DFT results

## Al$_{4}$Ge$_{3}$O$_{12}$ (space group #62)
HSE06 results
magnetic moment: 0.00 μB/atom

## K$_{3}$Au$_{3}$Sb$_{2}$ (space group #166)
r2SCAN+rVV10 results
magnetic moment: 0.00 μB/atom

## Sr$_{6}$InAl$_{2}$ (space group #71)
r2SCAN results
magnetic moment: 0.06 μB/atom

## CsLi3Np2S6 (space group C2/m)
r2SCAN+rVV10 results
magnetic moment: 0.00 μB/atom

## FePdNi2B2 (space group Fmm2)
optB88-vdW results
remark: not the ground state
magnetic moment: 0.34 μB/atom

## Sc$_{8}$RhGa$_{3}$ (space group #186)
r2SCAN results
magnetic moment: 0.00 μB/atom

## Sr$_{3}$Cu$_{2}$Al$_{2}$O$_{5}$S$_{2}$ (space group #139)
r2SCAN results
magnetic moment: 0.00 μB/atom

## half-Heusler ErPtBi, fixed ErPtSb cell
HSE06 results
remark: doubtful: the run may have ended in a false, metastable or unconverged electronic or spin state
magnetic moment: 0.98 μB/atom